Simulation summary

r²SCAN + SOC gives holes in the valence band of MgZrPt2Sb2 (magnesium zirconium platinum antimonide) (space group I-42d) (remark: The undoped crystal's own electrons and holes change the coefficient by 10 μV/K or more up to 10¹⁹ per cm³ at 600 K and up to 10¹⁹ at 900 K, and the second set's often at heavier doping and lower temperature too. Those values hang on the gap, and on giving electrons and holes the same relaxation time. HSE06 gives these bands a gap of 0.46 eV) a S at carrier concentration 1e+18 cm⁻³ and T = 900 K of 69 μV/K, a S at carrier concentration 1e+19 cm⁻³ and T = 900 K of 215 μV/K, a S at carrier concentration 1e+20 cm⁻³ and T = 900 K of 205 μV/K and a S at carrier concentration 1e+21 cm⁻³ and T = 900 K of 87 μV/K.

HSE06 + SOC gives holes in InS (space group P-6m2) a S at carrier concentration 1e+18 cm⁻³ and T = 900 K of 604 μV/K, a S at carrier concentration 1e+19 cm⁻³ and T = 900 K of 406 μV/K and a S at carrier concentration 1e+20 cm⁻³ and T = 900 K of 214 μV/K.

r²SCAN + SOC predicts that holes in the valence band of SbAsTeSe2 (space group R3m) (remark: The undoped crystal's own electrons and holes change the coefficient by 10 μV/K or more up to 10¹⁹ per cm³ at 600 K and up to 10²⁰ at 900 K, and the second set's often at heavier doping and lower temperature too. Those values hang on the gap, and on giving electrons and holes the same relaxation time. r2SCAN usually makes a gap too narrow. HSE06 gives these bands a gap of 0.32 eV) has a S at carrier concentration 1e+19 cm⁻³ and T = 900 K of 131 μV/K, a S at carrier concentration 1e+20 cm⁻³ and T = 900 K of 269 μV/K and a S at carrier concentration 1e+21 cm⁻³ and T = 900 K of 116 μV/K.

r²SCAN + SOC gives holes in the valence band of hexagonal Laves phase HfAl2 (remark: The undoped crystal's own electrons and holes change the coefficient by 10 μV/K or more up to 10²¹ per cm³ at 300 K, up to 10²¹ at 600 K and up to 10²¹ at 900 K, and the second set's often at heavier doping and lower temperature too. Those values, of which some even have their sign reversed, hang on the overlap, and on giving electrons and holes the same relaxation time. HSE06 gives these bands no gap) a S at carrier concentration 1e+18 cm⁻³ and T = 900 K of -8 μV/K, a S at carrier concentration 1e+20 cm⁻³ and T = 900 K of -5 μV/K and a S at carrier concentration 1e+21 cm⁻³ and T = 900 K of 20 μV/K.

HSE06 + SOC gives electron transport in 2H-copper(I) gallium oxide a S at carrier concentration 1e+18 cm⁻³ and T = 900 K of -542 μV/K, a S at carrier concentration 1e+19 cm⁻³ and T = 900 K of -345 μV/K and a S at carrier concentration 1e+20 cm⁻³ and T = 900 K of -165 μV/K.

HSE06 + SOC predicts that holes in AgZnGaTe3 (space group Cm) has a S at carrier concentration 1e+18 cm⁻³ and T = 900 K of 530 μV/K, a S at carrier concentration 1e+19 cm⁻³ and T = 900 K of 408 μV/K, a S at carrier concentration 1e+20 cm⁻³ and T = 900 K of 223 μV/K and a S at carrier concentration 1e+21 cm⁻³ and T = 900 K of 73 μV/K.

HSE06 + SOC predicts that electron transport in Tl2CdGeTe4 (space group I-42m) has a S at carrier concentration 1e+18 cm⁻³ and T = 900 K of -207 μV/K, a S at carrier concentration 1e+19 cm⁻³ and T = 900 K of -409 μV/K, a S at carrier concentration 1e+20 cm⁻³ and T = 900 K of -250 μV/K and a S at carrier concentration 1e+21 cm⁻³ and T = 900 K of -86 μV/K.

r²SCAN + SOC predicts that electron transport in GaSiO3 (space group P-31m) has a S at carrier concentration 1e+18 cm⁻³ and T = 900 K of -568 μV/K, a S at carrier concentration 1e+19 cm⁻³ and T = 900 K of -373 μV/K, a S at carrier concentration 1e+20 cm⁻³ and T = 900 K of -207 μV/K and a S at carrier concentration 1e+21 cm⁻³ and T = 900 K of -127 μV/K.

r²SCAN + SOC predicts that holes in the valence band of Ba5Ta2O9(O2) (space group C2/c) has a S at carrier concentration 1e+18 cm⁻³ and T = 900 K of 727 μV/K, a S at carrier concentration 1e+19 cm⁻³ and T = 900 K of 529 μV/K, a S at carrier concentration 1e+20 cm⁻³ and T = 900 K of 330 μV/K and a S at carrier concentration 1e+21 cm⁻³ and T = 900 K of 123 μV/K.

HSE06 + SOC gives electron transport in thortveitite-type cadmium pyrovanadate a S at carrier concentration 1e+18 cm⁻³ and T = 900 K of -775 μV/K, a S at carrier concentration 1e+19 cm⁻³ and T = 900 K of -577 μV/K, a S at carrier concentration 1e+20 cm⁻³ and T = 900 K of -379 μV/K and a S at carrier concentration 1e+21 cm⁻³ and T = 900 K of -189 μV/K.

r²SCAN + SOC gives electron transport in melilite-type Y2Be2GeO7 a S at carrier concentration 1e+18 cm⁻³ and T = 900 K of -560 μV/K, a S at carrier concentration 1e+19 cm⁻³ and T = 900 K of -363 μV/K, a S at carrier concentration 1e+20 cm⁻³ and T = 900 K of -177 μV/K and a S at carrier concentration 1e+21 cm⁻³ and T = 900 K of -49 μV/K.

r²SCAN + SOC gives electron transport in tristrontium dibismuthide (space group R-3) (remark: The undoped crystal's own electrons and holes change the coefficient by 10 μV/K or more up to 10¹⁸ per cm³ at 300 K, up to 10¹⁹ at 600 K and up to 10²⁰ at 900 K, and the second set's often at heavier doping and lower temperature too. Those values, of which some even have their sign reversed, hang on the gap, and on giving electrons and holes the same relaxation time. r2SCAN usually makes a gap too narrow. HSE06 gives these bands a gap of 0.25 eV) a S at carrier concentration 1e+18 cm⁻³ and T = 900 K of 95 μV/K, a S at carrier concentration 1e+19 cm⁻³ and T = 900 K of 49 μV/K, a S at carrier concentration 1e+20 cm⁻³ and T = 900 K of -152 μV/K and a S at carrier concentration 1e+21 cm⁻³ and T = 900 K of -80 μV/K.